{"formula": "Hf3Ti2In", "sg": "Cmmm", "xc": "DFT-r2SCAN", "stiffness matrix element C11 [GPa]": 136, "stiffness matrix element C12 [GPa]": 68.2, "stiffness matrix element C13 [GPa]": 108, "stiffness matrix element C22 [GPa]": 145, "stiffness matrix element C23 [GPa]": 90.1, "stiffness matrix element C33 [GPa]": 131}
{"formula": "monoclinic NaVO2F2", "sg": "P21, No. 4", "xc": "DFT-r2SCAN", "stiffness matrix element C44 [GPa]": 9.1, "stiffness matrix element C55 [GPa]": 12.4, "stiffness matrix element C66 [GPa]": 49.0, "stiffness matrix element C15 [GPa]": 5.4, "stiffness matrix element C25 [GPa]": 3.9, "stiffness matrix element C35 [GPa]": -10.3}
{"formula": "Rh3Zn2In2", "sg": "C2/m", "xc": "DFT-r2SCAN", "stiffness matrix element C44 [GPa]": 49.2, "stiffness matrix element C55 [GPa]": 31.2, "stiffness matrix element C66 [GPa]": 59.9, "stiffness matrix element C15 [GPa]": 17.0, "stiffness matrix element C25 [GPa]": 29.2, "stiffness matrix element C35 [GPa]": 38.7}
{"formula": "orthorhombic Cs2MnSe2", "sg": "Ibam, No. 72", "xc": "r2SCAN+rVV10", "stiffness matrix element C11 [GPa]": 31.8, "stiffness matrix element C12 [GPa]": 16.8, "stiffness matrix element C13 [GPa]": 14.5, "stiffness matrix element C22 [GPa]": 39.7, "stiffness matrix element C23 [GPa]": 8.6, "stiffness matrix element C33 [GPa]": 50.2}
{"formula": "trigonal BaInCrF6", "sg": "P3m1, No. 156", "xc": "r2SCAN+U", "stiffness matrix element C11 [GPa]": 87.5, "stiffness matrix element C12 [GPa]": 46.2, "stiffness matrix element C13 [GPa]": 31.5, "stiffness matrix element C33 [GPa]": 57.8, "stiffness matrix element C44 [GPa]": 20.5, "stiffness matrix element C14 [GPa]": -1.8}
{"formula": "PBr7", "sg": "Pnma", "xc": "r2SCAN+rVV10", "stiffness matrix element C11 [GPa]": 21.1, "stiffness matrix element C12 [GPa]": 10.7, "stiffness matrix element C13 [GPa]": 15.6, "stiffness matrix element C22 [GPa]": 13.0, "stiffness matrix element C23 [GPa]": 7.0, "stiffness matrix element C33 [GPa]": 19.5}
{"formula": "orthorhombic LuRuB2", "sg": "Pnma, No. 62", "xc": "DFT-r2SCAN", "stiffness matrix element C44 [GPa]": 146, "stiffness matrix element C55 [GPa]": 143, "stiffness matrix element C66 [GPa]": 97.4}
{"formula": "orthorhombic DyOsB2", "sg": "Pnma, No. 62", "xc": "DFT-r2SCAN", "stiffness matrix element C11 [GPa]": 376, "stiffness matrix element C12 [GPa]": 93.4, "stiffness matrix element C13 [GPa]": 140, "stiffness matrix element C22 [GPa]": 432, "stiffness matrix element C23 [GPa]": 160, "stiffness matrix element C33 [GPa]": 386}
{"formula": "hexagonal SrLa5In3", "sg": "P-62m, No. 189", "xc": "DFT-r2SCAN", "stiffness matrix element C11 [GPa]": 68.9, "stiffness matrix element C12 [GPa]": 35.1, "stiffness matrix element C13 [GPa]": 18.1, "stiffness matrix element C33 [GPa]": 73.7, "stiffness matrix element C44 [GPa]": 21.1}
{"formula": "orthorhombic Nb6W5Al", "sg": "Immm, No. 71", "xc": "DFT-r2SCAN", "stiffness matrix element C11 [GPa]": 345, "stiffness matrix element C12 [GPa]": 163, "stiffness matrix element C13 [GPa]": 171, "stiffness matrix element C22 [GPa]": 359, "stiffness matrix element C23 [GPa]": 160, "stiffness matrix element C33 [GPa]": 337}
{"formula": "monoclinic FeF2", "sg": "C2/m, No. 12", "xc": "r2SCAN+U", "stiffness matrix element C11 [GPa]": 111, "stiffness matrix element C12 [GPa]": 65.1, "stiffness matrix element C13 [GPa]": 56.8, "stiffness matrix element C22 [GPa]": 144, "stiffness matrix element C23 [GPa]": 49.3, "stiffness matrix element C33 [GPa]": 58.2}
{"formula": "orthorhombic Ba3In2MoO9", "sg": "Immm, No. 71", "xc": "DFT-r2SCAN", "stiffness matrix element C11 [GPa]": 243, "stiffness matrix element C12 [GPa]": 88.4, "stiffness matrix element C13 [GPa]": 90.3, "stiffness matrix element C22 [GPa]": 241, "stiffness matrix element C23 [GPa]": 87.6, "stiffness matrix element C33 [GPa]": 242}